Sr4SnSe5 (space group No. 166) / DFT-HSE06 / volume of the unit cell (hexagonal axes, 30 atoms) 908.3 Å³
Cd3Be2STe4 (space group No. 8) / r2SCAN+D3(BJ) / volume of the unit cell (20 atoms) 542.2 Å³ / volume per atom 27.11 Å³